Computed values

monoclinic YNiO3 perovskite
functional: r2SCAN+U
magnetic moment: 1.0 μB per formula unit

LiInSnP2S (Pca21)
functional: DFT (r2SCAN)
magnetic moment: 0.00 μB per formula unit

V3Ru3Ir2 (Pmmm)
functional: DFT (r2SCAN)
magnetic moment: 0.00 μB per formula unit

Cd4Te3S (P-4m2)
functional: r2SCAN+rVV10
magnetic moment: 0.00 μB per formula unit

rhombohedral KSn2SbTe (R3m, rhombohedral)
functional: r2SCAN+rVV10
magnetic moment: 0.00 μB per formula unit

orthorhombic La2Te5 (Cmcm, orthorhombic)
functional: r2SCAN+rVV10
magnetic moment: 0.00 μB per formula unit

Si12O23 (C2)
functional: DFT (r2SCAN)
magnetic moment: 0.00 μB per formula unit

orthorhombic Sr2MnSi3 (Pnnm, orthorhombic)
functional: DFT-PBE
magnetic moment: 0.00 μB per formula unit

rhombohedral MgGa2As2 (R-3m, rhombohedral)
functional: DFT (r2SCAN)
magnetic moment: 0.00 μB per formula unit

tetragonal MgMn3Te4 (P-4m2, tetragonal)
functional: r2SCAN+rVV10
magnetic moment: 0.00 μB per formula unit

rhombohedral Zr3Cu2Zn7 (R-3m, rhombohedral)
functional: DFT (r2SCAN)
magnetic moment: 2.55 μB per formula unit

AgMgF5 (C2/c)
functional: DFT (r2SCAN)
magnetic moment: 0.00 μB per formula unit